| compound | space group | functional | remark | result |
|---|---|---|---|---|
| cubic Sc3Tl | Pm-3m | PBE | - | unit-cell volume (4 atoms) 93.40 Å³ |
| tetragonal Al2HfSi | I4/mmm | PBEsol | - | unit cell volume 128.7 Å³; number of atoms in the cell 8 |
| rhombohedral GaMoO3 | R-3 | HSE06 | - | volume of the conventional unit cell (hexagonal axes) 315.0 Å³; number of atoms in the cell 30 |
| rhombohedral CaSrTe2 | R-3m | r2SCAN | - | cell volume V (hexagonal axes) 421.7 Å³; number of formula units Z 3; volume per atom 35.14 Å³ |
| cubic Mo2NbTa | Fm-3m | PBEsol | - | volume of the unit cell 260.9 Å³; number of formula units Z 4 |
| tetragonal Al2Te4Zn | P4/nbm | optPBE-vdW | - | unit cell volume 433.0 Å³; number of atoms in the cell 14 |
| monoclinic Cu2O2Pb | C2/c | SCAN | - | unit cell volume 297.6 Å³; number of atoms in the cell 20 |
| La8Al2Sb2SeS3 | C2/m | PBEsol | - | unit cell volume (32 atoms) 919.1 Å³ |
| orthorhombic Co2HfSi2W | Pmc2_1 | SevenNet-0 (machine-learned potential) | - | cell volume V 163.1 Å³; number of atoms in the cell 12; volume per atom 13.59 Å³ |
| Li2PbNpCl8 | P-1 | r2SCAN+rVV10 | - | cell volume (Z = 1) 323.4 Å³; volume per atom 26.95 Å³ |
| cubic F2Sn | Fm-3m | PBE0 | - | cell volume V (Z = 4) 200.3 Å³ |
| monoclinic Cd2Mg2S3Se | C2 | PBEsol | - | volume of the unit cell (16 atoms) 390.4 Å³; volume per atom 24.40 Å³ |
| cubic MoNi3 | Pm-3n | GAM | - | conventional cell volume (8 atoms) 96.60 Å³ |
| chalcopyrite As2SnZn | - | r2SCAN+D3(BJ)+SOC | - | unit cell volume 398.2 Å³; number of formula units Z 4 |
| orthorhombic CoNiPd2 | Pmm2 | EAM (force field) | - | cell volume V 52.61 Å³; number of formula units Z 1 |
| orthorhombic Ge2La3Pd2 | Immm | HSE03+SOC | - | volume of the unit cell 357.3 Å³; number of atoms in the cell 14 |
| orthorhombic In2MnO4 | Imma | r2SCAN+U | - | cell volume (28 atoms) 367.1 Å³ |
| rhombohedral GeInSe3 | R-3 | r2SCAN+rVV10 | - | unit-cell volume (hexagonal axes) 765.6 Å³; number of formula units Z 6 |
| Rb2ZrCl4Br2 | C2/m | PET-OMAD-S+D3(BJ) (machine-learned potential) | doubtful | unit-cell volume (18 atoms) 503.1 Å³ |
| orthorhombic AlFMnO5Sr2 | Pmmm | PBEsol | not the ground state | unit cell volume 108.5 Å³; number of atoms in the cell 10 |
| orthorhombic GaNaSn2 | C222_1 | r2SCAN | - | cell volume 430.4 Å³; number of formula units Z 4 |
| trigonal Mn6O | P-31m | PBEsol | - | conventional cell volume 68.72 Å³; number of atoms in the cell 7; volume per atom 9.818 Å³ |
| rhombohedral TiW4 | R-3m | PBE | - | volume of the unit cell (hexagonal axes, Z = 3) 240.2 Å³ |
| hexagonal CuK5S3 | P-62m | PET-MAD-S 1.6+D3(BJ) (machine-learned potential) | - | volume of the unit cell (9 atoms) 276.5 Å³; volume per atom 30.72 Å³ |